| Crystal | Symmetry | Theory | Remark | Result | measured |
|---|---|---|---|---|---|
| CsPr$_{2}$LuI$_{2}$O$_{12}$ | P$\bar{3}$ | r2SCAN0 | - | high-frequency dielectric constant ε$_{∞}$ 3.02; lowest optical phonon frequency ω$_{opt}$(Γ) 42 cm-1; highest zone-centre vibrational frequency including the LO shift 829 cm-1 | - |
| Ho2NiB4O10 | P21/c | r2SCAN+U and HSE06 | - | high-frequency dielectric constant ε$_{∞}$ 3.42; ionic dielectric constant 5.97; n 1.85; birefringence magnitude 0.043; normal-incidence reflectance below the band gap 0.089; electronic polarizability volume 16.1 Å³ per formula unit | - |
| Zn$_{2}$O(SO$_{4}$) | C2/m | HSE06 | - | high-frequency dielectric constant ε$_{∞}$ 2.77; n 1.66; birefringence magnitude 0.061; normal-incidence reflectance below the band gap 0.062; electronic polarizability volume 8.81 Å³ per formula unit | - |
| CuScTe$_{2}$ | C2/m | r2SCAN and r2SCAN+rVV10 | - | high-frequency dielectric constant ε$_{∞}$ 13.8; ionic dielectric constant 7.21; n 3.72; birefringence magnitude 0.090; normal-incidence reflectance below the band gap 0.332; electronic polarizability volume 19.4 Å³ per formula unit | - |
| Ba$_{3}$GaS$_{4}$Cl | Pnma | HSE06 | - | high-frequency dielectric constant ε$_{∞}$ 4.39; n 2.09; birefringence magnitude 0.048; normal-incidence reflectance below the band gap 0.125; electronic polarizability volume 31.2 Å³ per formula unit | - |
| Bi2SiO5 | Cmc21 | r2SCAN | - | high-frequency dielectric constant ε$_{∞}$ 4.55; ionic dielectric constant 30.2; n 2.13; birefringence magnitude 0.141; normal-incidence reflectance below the band gap 0.131; electronic polarizability volume 14.5 Å³ per formula unit | - |
| Li$_{2}$ZnCl$_{4}$ | Pnma | r2SCAN | - | high-frequency dielectric constant ε$_{∞}$ 2.84; ionic dielectric constant 5.38; n 1.69; birefringence magnitude 0.043; normal-incidence reflectance below the band gap 0.065; electronic polarizability volume 13.0 Å³ per formula unit | - |
| CuInSiS$_{4}$ | I$\bar{4}$ | r2SCAN | - | high-frequency dielectric constant ε$_{∞}$ 6.22; ionic dielectric constant 2.79; n 2.49; birefringence magnitude 0.027; normal-incidence reflectance below the band gap 0.183; electronic polarizability volume 23.1 Å³ per formula unit | - |
| La$_{2}$Zr$_{2}$O$_{7}$ | Fd$\bar{3}$m | HSE06 | - | high-frequency dielectric constant ε$_{∞}$ 4.18; n 2.04; birefringence magnitude 0.000; normal-incidence reflectance below the band gap 0.118; electronic polarizability volume 19.4 Å³ per formula unit | - |
| BiNbO$_{4}$ | C2/c | r2SCAN | - | high-frequency dielectric constant ε$_{∞}$ 6.14; ionic dielectric constant 53.8; n 2.48; birefringence magnitude 0.207; normal-incidence reflectance below the band gap 0.181; electronic polarizability volume 11.9 Å³ per formula unit | - |
| zinc blende CuCl | F$\bar{4}$3m | r2SCAN | - | high-frequency dielectric constant ε$_{∞}$ 4.50 | electronic permittivity = 3.6 (γ) |
| AlSbSe3 | Cmc21 | HSE06 | - | high-frequency dielectric constant ε$_{∞}$ 8.13; n 2.85; birefringence magnitude 0.574; normal-incidence reflectance below the band gap 0.231; electronic polarizability volume 23.2 Å³ per formula unit | - |
| La$_{2}$Bi$_{4}$O$_{9}$ | P$\bar{3}$c1 | r2SCAN | has imaginary modes | high-frequency dielectric constant ε$_{∞}$ 5.50; n 2.34; birefringence magnitude 0.044; normal-incidence reflectance below the band gap 0.162; electronic polarizability volume 36.0 Å³ per formula unit; highest LO frequency of the IR-active modes 585 cm-1 | - |
| La$_{2}$O$_{2}$(SeO$_{3}$) | Pc | HSE06 | - | high-frequency dielectric constant ε$_{∞}$ 3.48; n 1.86; birefringence magnitude 0.044; normal-incidence reflectance below the band gap 0.091; electronic polarizability volume 14.6 Å³ per formula unit | - |
| InSbSe | Pm | r2SCAN and r2SCAN+rVV10 | - | high-frequency dielectric constant ε$_{∞}$ 7.80; ionic dielectric constant 2.02; n 2.79; birefringence magnitude 0.403; normal-incidence reflectance below the band gap 0.223; electronic polarizability volume 16.6 Å³ per formula unit | - |
| AgCd$_{2}$InSe$_{4}$ | I$\bar{4}$2m | r2SCAN and r2SCAN+rVV10 | - | high-frequency dielectric constant ε$_{∞}$ 7.33; ionic dielectric constant 3.13; n 2.71; birefringence magnitude 0.003; normal-incidence reflectance below the band gap 0.212; electronic polarizability volume 36.3 Å³ per formula unit | - |
| NaLaScTaO$_{6}$ | Pc | LDA | - | high-frequency dielectric constant ε$_{∞}$ 4.93; lowest optical phonon frequency ω$_{opt}$(Γ) 85 cm-1; highest zone-centre vibrational frequency including the LO shift 825 cm-1; mean infrared-active phonon frequency 182 cm-1 | - |
| KIn(TeO3)2 | Pnma | HSE06 | - | high-frequency dielectric constant ε$_{∞}$ 3.46; n 1.86; birefringence magnitude 0.082; normal-incidence reflectance below the band gap 0.090; electronic polarizability volume 17.5 Å³ per formula unit | - |
| CaCrF$_{5}$ | C2/c | HSE06 | - | high-frequency dielectric constant ε$_{∞}$ 2.15; n 1.47; birefringence magnitude 0.029; normal-incidence reflectance below the band gap 0.036; electronic polarizability volume 6.55 Å³ per formula unit | - |
| orthorhombic LaTiO$_{3}$ | - | HSE06 | - | high-frequency dielectric constant ε$_{∞}$ 5.15; n 2.27; birefringence magnitude 0.049; normal-incidence reflectance below the band gap 0.151; electronic polarizability volume 8.74 Å³ per formula unit | - |
| AgBiS$_{2}$ | R$\bar{3}$m | r2SCAN | - | high-frequency dielectric constant ε$_{∞}$ 14.6; ionic dielectric constant 73.7; n 3.83; birefringence magnitude 0.474; normal-incidence reflectance below the band gap 0.343; electronic polarizability volume 17.4 Å³ per formula unit | - |
| InGaSeS | P$\bar{3}$m1 | r2SCAN and r2SCAN+rVV10 | - | high-frequency dielectric constant ε$_{∞}$ 6.52; ionic dielectric constant 2.29; n 2.55; birefringence magnitude 0.241; normal-incidence reflectance below the band gap 0.191; electronic polarizability volume 15.8 Å³ per formula unit | - |
| CdI2-type VCl$_{2}$ | P$\bar{3}$m1 | r2SCAN+U+rVV10 and HSE06 | - | high-frequency dielectric constant ε$_{∞}$ 3.37; ionic dielectric constant 1.00; n 1.84; birefringence magnitude 0.193; normal-incidence reflectance below the band gap 0.087; electronic polarizability volume 6.80 Å³ per formula unit | - |
| AlSiO$_{3}$ | P$\bar{3}$1m | r2SCAN | - | high-frequency dielectric constant ε$_{∞}$ 2.95; ionic dielectric constant 3.77; n 1.72; birefringence magnitude 0.019; normal-incidence reflectance below the band gap 0.070; electronic polarizability volume 5.05 Å³ per formula unit | - |